First-principles data

* tetragonal IrRh4Ti5 [P4/mmm, tetragonal]: DFT (r2SCAN) reflectance at 450 nm 51 %, reflectance at 550 nm 49 %, reflectance at 633 nm 54 %, reflectance at 650 nm 54 %
* ZrFe2In [P4/mmm]: DFT (r2SCAN) (remark: doubtful: it relaxed to a cell whose proportions differ from the given one's by over 8%) mean atomic volume 17.0 Å3/atom